Simulation summary

HSE06 run on PtO2 (platinum(IV) oxide) (P-3m1) finished: calculated layer band gap = 3.47 eV
HSE06 run on CrCl3 (chromium trichloride) (R-3) finished: calculated layer band gap = 4.09 eV
r2SCAN+rVV10 run on C4H6DyFO6 (C2/m) (remark: 4f levels left out) finished: calculated layer band gap = 5.29 eV, calculated layer least direct gap = 5.29 eV
HSE06 run on ScSiSe3 (R-3) finished: calculated layer band gap = 2.18 eV
HSE06 run on Pt2MnTe6 (C2/m) finished: calculated layer band gap = 0.16 eV
r2SCAN+rVV10 run on Mo2TaTe6 (C2/m) finished: calculated layer band gap = 0.00 eV